Computed values

crystal  symmetry  theory  result
C10H26O6P2Sn  P-1  r²SCAN+rVV10  unit-cell volume 405.0 Å³; number of atoms in the cell 45
Mo4S5Se2Te  Pm  r²SCAN+D3(BJ)  volume of the unit cell 235.3 Å³; number of atoms in the cell 12
Ti4PdSb  I422  DFT-r2SCAN  cell volume V 216.8 Å³; number of formula units Z 2
PtAg2  P-3m1  EAM (force field)  unit cell volume (3 atoms) 47.53 Å³
Pt4Cd  R-3m  DFT-HSE06  unit cell volume (hexagonal axes, 15 atoms) 236.6 Å³
InAlPSb  R3m  PET-OMat-S (machine-learned potential)  unit cell volume (hexagonal axes, 24 atoms) 669.8 Å³
HfMoSe4  P-3m1  rVV10  volume of the conventional unit cell (Z = 2) 279.8 Å³; volume per atom 23.32 Å³
Ti6O  P-31m  WC  unit-cell volume 104.4 Å³; number of formula units Z 1
Sr5EuMg2Ag4  I4/mmm  HISS  unit cell volume 795.8 Å³; number of atoms in the cell 24
HfNb2CN2  P3m1  DFT-PBEsol  unit cell volume (Z = 1) 65.91 Å³; volume per atom 10.98 Å³
HfZrSnSe6  R3  rev-vdW-DF2  conventional cell volume (hexagonal axes) 694.1 Å³; number of atoms in the cell 27
C16 Zr2Ni  I4/mcm  EAM (force field)  volume of the unit cell 213.4 Å³; number of formula units Z 4